Within r²SCAN shifted to the HSE06 gap, monoclinic Li₅CuSe₃ in C2/c, monoclinic is found to have a direct-transition absorption onset at α = 1 × 10⁴ cm⁻¹ of 3.01 eV, a calculated energy difference ΔE (absorption onset minus band gap) of 0.06 eV, a direct-transition absorption onset at α = 10 × 10⁴ cm⁻¹ of 3.50 eV, an optical absorption coefficient for vertical transitions at a wavelength of 589 nm of 0.00 per μm and a limiting efficiency of a 0.5-micrometre-thick solar cell based on the direct absorption spectrum of 4.5 %.